Calculations on Ti2TaNi (P4/mmm) with r²SCAN yield a unit cell volume of 62.08 Å³ and a number of formula units Z of 1.

With MACE-MPA-0+D3(BJ) (machine-learned potential), we obtain for In4TeSeS2 (P3m1, no. 156) a cell volume (8 atoms) of 235.4 Å³.